DFT results

At the PET-OMAD-S (machine-learned potential) level, Sc4YN5 (Immm) shows a lowest ω_opt(Γ) (< 0 if imaginary) of 159.4 cm^-1, an average linear CTE at 300 K of 8.515 ppm/°C, a mode-averaged Grüneisen parameter at T = 300 K of 1.805, a C_p at 300 K of 196.4 J/(mol K) and an entropy (298.15 K) of 169.5 J/(mol K). At the PBEsol level, SrMg2N2 (P-3m1) shows a lowest ω_opt(Γ) (< 0 if imaginary) of 136.5 cm^-1, an average linear CTE at 300 K of 11.47 ppm/°C, a linear thermal expansivity normal to the c-axis at 300 K of 9.550 ppm/°C, a linear thermal expansivity along c at 300 K of 15.30 ppm/°C, a mode-averaged Grüneisen parameter at T = 300 K of 1.456 and a C_p at 300 K of 103.00 J/(mol K). At the PET-OMAD-S (machine-learned potential) level, WMo2 (Fmmm) shows a lowest ω_opt(Γ) (< 0 if imaginary) of 131.1 cm^-1, an average linear CTE at 300 K of 5.274 ppm/°C, a mode-averaged Grüneisen parameter at T = 300 K of 1.710, a C_p at 300 K of 70.77 J/(mol K) and an entropy (298.15 K) of 91.11 J/(mol K). According to PET-OMAD-S (machine-learned potential), rhombohedral BiAlO3 has a lowest ω_opt(Γ) (< 0 if imaginary) of 79.22 cm^-1, an average linear CTE at 300 K of 5.869 ppm/°C, a mode-averaged Grüneisen parameter at T = 300 K of 0.810, a C_p at 300 K of 97.00 J/(mol K) and an entropy (298.15 K) of 102.25 J/(mol K).